Computed values

Q: What does PBEsol+DMFT give for 1T-vanadium ditelluride (VTe2) (+1% strain along [0001], no Poisson relaxation)?
A: The electronic specific heat coefficient C$_{el}$/T is 15.555 mJ/(mol K²).

Task: estimate the PBEsol+DMFT result for Co$_5$PtPd$_2$ (Cmmm).
Answer: electronic specific heat coefficient C$_{el}$/T 292.80 mJ/(mol K²)

Q: What does PBEsol+DMFT give for SnNiBaGe$_2$ (I4mm)?
A: The electronic specific heat coefficient C$_{el}$/T is 5.005 mJ/(mol K²).

Q: What does PBEsol+DMFT give for δ-Ni$_2$Al$_3$ (P$\bar{3}$m1) (sheared by +2.25% between the [0001] and [11$\bar{2}$0] axes)?
A: The electronic specific heat coefficient C$_{el}$/T is 3.380 mJ/(mol K²).